Simulation summary

We ran r2SCAN + SOC on n-type carriers in olivine LiScGeO4 and found that its maximum PF/τ at 300 K is 3.1 ×10¹⁰ W/(m K² s), its maximum PF/τ at 600 K is 8.3 ×10¹⁰ W/(m K² s) and its maximum PF/τ at 900 K is 15 ×10¹⁰ W/(m K² s).
We ran r2SCAN + SOC on free holes in LaTaS4 [I4_1/amd, No. 141] and found that its maximum PF/τ at 300 K is 10 ×10¹⁰ W/(m K² s), its maximum PF/τ at 600 K is 21 ×10¹⁰ W/(m K² s) and its maximum PF/τ at 900 K is 31 ×10¹⁰ W/(m K² s).
When n-type carriers in RuPS [P2_1/c, No. 14] is calculated with HSE06 + SOC, the maximum PF/τ at 300 K is 11 ×10¹⁰ W/(m K² s), the maximum PF/τ at 600 K is 31 ×10¹⁰ W/(m K² s) and the maximum PF/τ at 900 K is 50 ×10¹⁰ W/(m K² s).
When n-type carriers in Sr2PbO4-type cadmium stannate is calculated with r2SCAN + SOC, the maximum PF/τ at 300 K is 1.7 ×10¹⁰ W/(m K² s), the maximum PF/τ at 600 K is 4.8 ×10¹⁰ W/(m K² s) and the maximum PF/τ at 900 K is 8.6 ×10¹⁰ W/(m K² s).
We ran HSE06 + SOC on free holes in CaPdBN [P4/nmm, No. 129] and found that its maximum PF/τ at 300 K is 28 ×10¹⁰ W/(m K² s), its maximum PF/τ at 600 K is 62 ×10¹⁰ W/(m K² s) and its maximum PF/τ at 900 K is 94 ×10¹⁰ W/(m K² s).
We ran HSE06 + SOC on free holes in thallium fluoride (TlF) [Pbcm, No. 57] and found that its maximum PF/τ at 300 K is 33 ×10¹⁰ W/(m K² s), its maximum PF/τ at 600 K is 70 ×10¹⁰ W/(m K² s) and its maximum PF/τ at 900 K is 89 ×10¹⁰ W/(m K² s).
When free holes in barium tetratitanate (BaTi4O9) [Pmmn, No. 59] is calculated with r2SCAN + SOC (remark: The holes are so heavy that they may hop rather than move in bands, which the calculation assumes), the maximum PF/τ at 300 K is 14 ×10¹⁰ W/(m K² s), the maximum PF/τ at 600 K is 21 ×10¹⁰ W/(m K² s) and the maximum PF/τ at 900 K is 23 ×10¹⁰ W/(m K² s).
We ran r2SCAN + SOC on electrons in CaSO4 [P6422] and found that its maximum PF/τ at 300 K is 3.3 ×10¹⁰ W/(m K² s), its maximum PF/τ at 600 K is 9.0 ×10¹⁰ W/(m K² s) and its maximum PF/τ at 900 K is 16 ×10¹⁰ W/(m K² s).